First-principles data

[DFT (r2SCAN)] LiTlZnS2 (I-4m2): hole mass (in the ab plane) = 0.58 m_e, hole mass (along c) = 0.60 m_e
[r²SCAN+rVV10] K2NdTbSe4 (P2/m): hole mass (along a) = 0.53 m_e, hole mass (along b) = 0.54 m_e, hole mass (normal to the ab plane) = 2.8 m_e